## ScPd2Cd in Fm-3m
TM results
unit cell volume: 272.8 Å³
number of formula units Z: 4
volume per atom: 17.05 Å³

## trigonal barium disilicide
WC results
volume of the unit cell (3 atoms): 74.71 Å³
volume per atom: 24.90 Å³

## Nb4GePN2 in P-6m2
r2SCAN+rVV10 results
unit cell volume (8 atoms): 111.4 Å³

## SrMg2Rh in Cmcm
PBEsol results
volume of the conventional unit cell: 379.3 Å³
number of formula units Z: 4
volume per atom: 23.71 Å³

## Ge2BiSb3Te8 in Cm
rev-vdW-DF2 results
unit cell volume (Z = 2): 883.3 Å³

## CsK2OCl in P4/mbm
r²SCAN results
volume of the unit cell: 298.2 Å³
number of atoms in the cell: 10

## pyrite-type titania
SevenNet-l3i5 (machine-learned potential) results
conventional cell volume (12 atoms): 117.6 Å³
volume per atom: 9.800 Å³

## La2Pd3PtP4 in P-4m2
r²SCAN results
unit cell volume: 180.3 Å³
number of atoms in the cell: 10
volume per atom: 18.03 Å³

## Sr2Nd2O5 in Cmcm
r²SCAN results
unit cell volume (Z = 4): 605.9 Å³

## Ga8Te3Se3S2 in Pm
PET-OMAD-S+D3(BJ) (machine-learned potential) results
unit cell volume (16 atoms): 385.3 Å³

## GeSi4 in I41/amd
PBEsol results
unit cell volume: 410.5 Å³
number of formula units Z: 4

## Ge24Se5 in Imm2
r²SCAN results
volume of the unit cell: 1502 Å³
number of atoms in the cell: 58